First-principles data

Ra2Fe2O5 (P4/mmm, no. 123) by r2SCAN+U → magnitude of ms(Fe) with SOC 3.73 μB
La2Au4ZnGe3 (P-4m2, no. 115) by r2SCAN meta-GGA → ρλ along the worst axis 27.7 ×10⁻¹⁶ Ω m²
SnPb (I-4m2) by HSE06 hybrid DFT → computed electronic band gap 0.00 eV
Ca2ZrTiO6 (P2_1/c, no. 14) by HSE06 hybrid DFT → computed electronic band gap 4.58 eV
ordered Ga0.25Al0.75N (Pm, no. 6), point defect Fe_{Ga}, Δμ at the growth limit of lowest defect ΔHf by r2SCAN with HSE06 band edges → formation energy in the +3 charge state with the Fermi level at the valence band maximum 0.21 eV, formation energy in the +2 charge state with the Fermi level at the valence band maximum 0.10 eV, formation energy in the +1 charge state with the Fermi level at the valence band maximum 0.42 eV, formation energy in the 0 charge state with the Fermi level at the valence band maximum 1.39 eV, formation energy in the -1 charge state with the Fermi level at the valence band maximum 5.04 eV, formation energy in the -2 charge state with the Fermi level at the valence band maximum 10.56 eV
Ra(OH)2·H2O (P2_1/m, no. 11) by r2SCAN meta-GGA → cell volume per atom 11.4 Å^3/atom
Y2Ni12As7 (P-6) by r2SCAN meta-GGA → number of electrons in occupied 4p states per As atom 3.9, occupied As 4p band center relative to the Fermi level -5.03 eV
cubic dititanium carbide, 600 K by r2SCAN meta-GGA (remark: metallic, and in good metals electrons carry most of the heat; by r2SCAN, their part is 27 W/(m K) at 300 K; the lattice part leaves out scattering by electrons, so may be too high) → lattice thermal conductivity (kL) 23 W/m·K, lattice thermal conductivity κ_pure of isotopically pure material 24 W/m·K, κ_lat (grain size 100 nm) 13 W/m·K, lattice heat diffusivity 8.0 mm²/s, CV/V 2.86 MJ/(m³ K), heat-capacity-weighted anharmonic phonon linewidth as a percentage of frequency 1.2
W2Ni5Pt5 (C2/m, no. 12) by r2SCAN meta-GGA → σ_abs/V for a small spherical nanoparticle in water at λ = 400–700 nm 8.6 μm²/μm³, σ_abs/V for a small spherical nanoparticle in water at λ = 700–1350 nm 2.7 μm²/μm³
Fm-3m ZrN(100) on I4/mmm MoSi2(001) by r2SCAN+rVV10 → interfacial work of separation 2.97 J m⁻², shortest distance across the interface 1.85 Å, junction contact potential -2.43 eV
Cu4TiTe4 (I-42m, no. 121), electron carriers by r2SCAN with spin–orbit coupling (remark: The undoped crystal's own electrons and holes change the coefficient by 10 μV/K or more up to 10¹⁹ per cm³ at 900 K, and the second set's often at heavier doping and lower temperature too. Those values hang on the gap, and on giving electrons and holes the same relaxation time. r2SCAN usually makes a gap too narrow. HSE06 gives these bands a gap of 1.47 eV) → Seebeck coefficient S at room temperature and doping concentration 1e+18 cm⁻³ -584 uV/K, Seebeck coefficient S at room temperature and doping concentration 1e+19 cm⁻³ -386 uV/K, Seebeck coefficient S at room temperature and doping concentration 1e+20 cm⁻³ -197 uV/K, Seebeck coefficient S at room temperature and doping concentration 1e+21 cm⁻³ -67 uV/K
AuAsSe (Pnma, no. 62) by r2SCAN meta-GGA → compression modulus 56 GPa
SrBiSbO6 (P-31c), holes by r2SCAN with spin–orbit coupling (remark: The holes are so heavy that they may hop rather than move in bands, which the calculation assumes) → Seebeck coefficient S at room temperature and doping concentration 1e+18 cm⁻³ 740 uV/K, Seebeck coefficient S at room temperature and doping concentration 1e+19 cm⁻³ 542 uV/K, Seebeck coefficient S at room temperature and doping concentration 1e+20 cm⁻³ 344 uV/K, Seebeck coefficient S at room temperature and doping concentration 1e+21 cm⁻³ 151 uV/K
AuAlO2 (Pna21) by SevenNet-0 (machine-learned potential) → modulus of rigidity (Hill average) 29.38 GPa, modulus of elasticity (Hill average) 72.67 GPa, VRH Poisson's ratio 0.237, polycrystalline longitudinal sound velocity 3.538 km s⁻¹, transverse wave speed cT in a polycrystalline solid 2.078 km s⁻¹, Debye temperature (elastic) 274.4 K
orthorhombic LaScO3 (Pnma), neutral O vacancy, O-rich by r2SCAN meta-GGA → defect formation enthalpy ΔHf 6.89 eV
BaCeBeSe4 (P21/m) by r2SCAN+rVV10 → transport spin polarization -25 %